HfPt₃Se₅Te₃ [P3m1]; rev-vdW-DF2; ΔHf -0.47 eV atom⁻¹
K₂EuNb₆F₁₈ [R-3]; r2SCAN; ΔHf -3.13 eV atom⁻¹